a calculation of effective masses (r2SCAN on HSE06+D3's structure, without spin-orbit coupling) run on GaTeCl (Pbca) finished: distance from the electrons' edge to the other spin's = 0.00 eV, electrons' distance to the next band at their edge = 0.20 eV, holes' least distance to the next band, among the states near their edge = 0.00 eV, hole mass in the lightest direction = 0.70 mₑ, hole mass in the heaviest direction = 3.11 mₑ, distance from the holes' edge to the other spin's = 0.00 eV